We ran r²SCAN+U+rVV10 on monoclinic Cr2MgMn4O12 (space group No. 5) and found that its magnetization M is 0.95 μB per atom. When trigonal MoS3TeTi (space group No. 156) is calculated with rVV10, the magnetization M is 0.02 μB per atom. We ran r2SCAN on monoclinic K2O3Sn2 (space group No. 12) and found that its magnetization M is 0.00 μB per atom. When Li2UO3 (space group Cmmm) is calculated with r²SCAN+U, the magnetization M is 0.00 μB per atom. When monoclinic Fe5K3O24P6 (space group No. 15) is calculated with r²SCAN+U, the magnetization M is 0.00 μB per atom. When hexagonal As2Mg2Pb (space group No. 194) is calculated with r²SCAN+rVV10, the magnetization M is 0.00 μB per atom. When tetragonal thallium gallium diselenide (space group No. 140) is calculated with r²SCAN+rVV10, the magnetization M is 0.00 μB per atom. We ran r2SCAN on orthorhombic Ge3MoSr3V2 (space group No. 47) and found that its magnetization M is 0.03 μB per atom. When Pd12Pt3Zn (space group P4/mmm) is calculated with r2SCAN, the magnetization M is 0.25 μB per atom. We ran r2SCAN on cubic AlCo4Hf (space group No. 216) and found that its magnetization M is 0.87 μB per atom. We ran r2SCAN on rhombohedral CuF6Rh (space group No. 148) and found that its magnetization M is 0.25 μB per atom. When tetragonal N2ThTi6 (space group No. 139) is calculated with r2SCAN, the magnetization M is 0.00 μB per atom. When Rb2CeThSe4 (space group P2/m) is calculated with r²SCAN+rVV10, the magnetization M is 0.00 μB per atom. We ran optB88-vdW on CaCu5-type LaNi5 (space group P6/mmm) and found that its magnetization M is 0.23 μB per atom. When orthorhombic CuNi (space group No. 38) (constrained to the RhCu lattice) is calculated with r²SCAN+rVV10, the magnetization M is 0.25 μB per atom. When orthorhombic CeIn2 (space group No. 74) is calculated with r2SCAN, the magnetization M is 0.50 μB per atom.